Within r²SCAN, the (01-11) surface of Li3NdBi2 (P-3m1, #164) (terminated by half a layer of Li over Li and Bi) is found to have an outer atoms move out from slab middle (Li) of -0.52 Å.
Within r2SCAN+rVV10, the (101) surface of Rb2SnTe5 (I4/mcm) (ending in half a plane of RbTe over Te) is found to have an outer atoms move out from slab middle (Te) of -0.54 Å and an outer atoms move out from slab middle (Rb) of -0.39 Å.